At the DFT (PBEsol) level, Cd2Mn2SSe3 in P1 shows a formation energy of -0.45 eV per atom.

At the DFT (r2SCAN) level, Ca2PtGa3 in Cm, monoclinic shows a formation energy of -0.79 eV per atom.

At the DFT (r2SCAN) level, CeRhGe in Pnma shows a formation energy of -0.96 eV per atom.

According to DFT (r2SCAN), Ca2Pt2Zn3 in C2/m, monoclinic has a formation energy of -0.73 eV per atom.

At the r²SCAN+rVV10 level, Dy3TlS in Pnma, orthorhombic shows a formation energy of -1.20 eV per atom.

At the DFT (r2SCAN) level, MgSn2Se2Te in P3m1, trigonal shows a formation energy of -0.62 eV per atom.

At the hybrid DFT (HSE06) level, LiLuTe2 in P3m1, trigonal shows a formation energy of -1.44 eV per atom.

According to DFT (r2SCAN), Ca2AuZn3 in Cm, monoclinic has a formation energy of -0.48 eV per atom.